Calculated properties

crystal  case  functional  remark  result
Al2HfO5 glass  titanium replacing hafnium (TiHf), configurational average over sites, EF − E_VBM = 0 eV, elemental reservoirs ω-Ti (P6/mmm) and hcp Hf (P6_3/mmc)  DFT-r2SCAN  the same calculation in HSE06 failed its lab check; a learned potential made the glass  formation energy of the +1 charge state 1.35 eV; formation energy of the 0 charge state 1.62 eV; formation energy of the -1 charge state 4.80 eV; formation energy of the -2 charge state 9.18 eV
amorphous InGaZnO4  P on Ga's site, mean over sites, Fermi level at the valence band's top, against black P and α-Ga  DFT-r2SCAN  the same calculation in HSE06 failed its lab check; a learned potential made the glass  formation energy of the +2 charge state -3.81 eV
Zr2Al2O7 glass  fluorine interstitial defect (F_i), mean of the individual site values, EF at the valence band top, Δμ = 0 relative to the F2 molecule  DFT-r2SCAN  the same calculation in HSE06 failed its lab check; a learned potential made the glass  formation energy of the 0 charge state -1.19 eV; formation energy of the -1 charge state -0.85 eV
Ga2O3 glass  fluorine interstitial defect (F_i), mean of the individual site values, EF at the valence band top, Δμ = 0 relative to the F2 molecule  DFT-r2SCAN  the same calculation in HSE06 failed its lab check; a learned potential made the glass  formation energy of the 0 charge state -0.98 eV; formation energy of the -1 charge state -0.68 eV
GeO2 glass  silver interstitial defect (Ag_i), site-averaged, EF at VBM, μ_Ag from fcc Ag  DFT-r2SCAN  the same calculation in HSE06 failed its lab check; a learned potential made the glass  formation energy of the +2 charge state -1.37 eV; formation energy of the +1 charge state -1.83 eV; formation energy of the 0 charge state 1.83 eV; formation energy of the -1 charge state 4.83 eV
ZrO2 glass  boron replacing zirconium (BZr), mean over sites, Fermi level at the valence band's top, against α-rhombohedral B and ω-Zr  DFT-r2SCAN  the same calculation in HSE06 failed its lab check; a learned potential made the glass  formation energy of the 0 charge state 6.15 eV; formation energy of the -1 charge state 6.63 eV
HfSiO4 glass  phosphorus replacing hafnium (PHf), site-averaged, EF at the VBM, relative to black P and hcp Hf  DFT-r2SCAN  the same calculation in HSE06 failed its lab check; a learned potential made the glass  formation energy of the +1 charge state 2.78 eV; formation energy of the 0 charge state 6.57 eV; formation energy of the -1 charge state 8.53 eV
Hf2Si2N2O5 glass  aluminum replacing hafnium (AlHf), averaged over sites, Fermi level at the valence band maximum, referenced to fcc Al and hcp Hf  DFT-r2SCAN  the same calculation in HSE06 failed its lab check in oxides; a learned potential made the glass  formation energy of the 0 charge state 3.52 eV; formation energy of the -1 charge state 3.83 eV